With DFT-r2SCAN, we obtain for tetragonal Sc₅Ru₄Cd [P4/mmm] a product of resistivity and electron mean free path along the least favourable axis of 12.2 ×10⁻¹⁶ Ω m².